Computed values

strained cells' levels (r2SCAN, without spin-orbit coupling) gives K3Sb (P63/mmc) a deformation potential Ξ of the conduction band of 0.6 eV.
strained cells' levels (r2SCAN, without spin-orbit coupling) predicts that BiSb7Zn4 (P21, #4) (temperature: 600, bands: hse06, carriers: electrons, doping: 19) has a deformation potential Ξ of the conduction band of 1.5 eV.
strained cells' levels (r2SCAN, without spin-orbit coupling) gives chalcopyrite copper aluminum telluride a deformation potential Ξ of the conduction band of 3.4 eV.